interface between crystalline Ni3Al and amorphous HfSiO4; r2SCAN (remark: a learned potential made the glass; this method failed its lab check); Φm,eff: 4.778 eV
interface between Cr3Rh and amorphous ZrO2; r2SCAN (remark: a learned potential made the glass; this method failed a lab check: effective work function on HfO₂); Φm,eff: 4.22 eV
interface between La and amorphous ZrO2; r2SCAN (remark: a learned potential made the glass; this method failed a lab check: effective work function on HfO₂); Φm,eff: 3.57 eV
Os3Ta on amorphous Al2O3; r2SCAN (remark: a learned potential made the glass; this method failed a lab check: effective work function on HfO₂); Φm,eff: 4.481 eV